{"formula": "orthorhombic SrCdOTe", "sg": "Cmc2_1", "xc": "HSE", "cell volume (16 atoms) [Å³]": 424.1}
{"formula": "orthorhombic CaAu", "sg": "Cmcm", "xc": "r²SCAN", "cell volume [Å³]": 201.7, "number of formula units Z": 4, "volume per atom [Å³]": 25.21}
{"formula": "InGa2AlSbAs3", "sg": "Amm2", "xc": "r²SCAN", "cell volume (16 atoms) [Å³]": 411.8}
{"formula": "monoclinic C13H11BrN2O3S", "sg": "P2_1", "xc": "r2SCAN+rVV10", "cell volume (62 atoms) [Å³]": 631.2, "volume per atom [Å³]": 10.18}
{"formula": "monoclinic PdAu4", "sg": "C2/m", "xc": "EAM (force field)", "cell volume (10 atoms) [Å³]": 165.2}
{"formula": "monoclinic LuInCl6", "sg": "C2/m", "xc": "HSE06+D3", "cell volume [Å³]": 928.8, "number of atoms in the cell": 32}
{"formula": "YScTa2Ir4Sb3P", "sg": "Pm", "xc": "PET-OMAD-S (machine-learned potential)", "cell volume [Å³]": 239.8, "number of atoms in the cell": 12}
{"formula": "hexagonal ZnRuAs", "sg": "P-62m", "xc": "GGA-PBEsol", "cell volume [Å³]": 131.6, "number of atoms in the cell": 9}